Computed values

Formula & Space group & Functional & Remark & Mixing enthalpy with respect to Pm$\bar{3}$m RuGe and Pm$\bar{3}$m RuZr [meV per atom] \\
\hline
Ru$_{2}$ZrGe & P4/mmm & DFT-HSE06 & doubtful: the cell and its end members may not have kept one structure & -128.9 \\